Calculated properties

crystal	symmetry	theory	result
nickel hafnium nitride NiHf2N2	No. 164	r2SCAN meta-GGA	unit cell volume 71.35 Å³; number of atoms in the cell 5
Heusler Pd2MnSn	-	r2SCAN+D3	unit cell volume 256.6 Å³; number of formula units Z 4
RbNaLi2S2	P4mm	r2SCAN meta-GGA	unit cell volume 131.2 Å³; number of atoms in the cell 6; volume per atom 21.86 Å³
B5N3P2	No. 8	r2SCAN meta-GGA	unit cell volume 200.1 Å³; number of atoms in the cell 20; volume per atom 10.01 Å³
RhPt	R-3m	CHGNet 0.3.0 (machine-learned potential)	unit cell volume (hexagonal axes) 89.92 Å³; number of formula units Z 3; volume per atom 14.99 Å³
strontium aluminum oxide SrAlO3	No. 221	WC	unit cell volume 54.72 Å³; number of atoms in the cell 5
PdSn4	Ccce	PET-OMAD-S (machine-learned potential)	unit cell volume 469.6 Å³; number of formula units Z 4; volume per atom 23.48 Å³
cesium copper scandium iodide Cs2CuScI6	No. 225	r2SCAN+rVV10	unit cell volume (40 atoms) 1515 Å³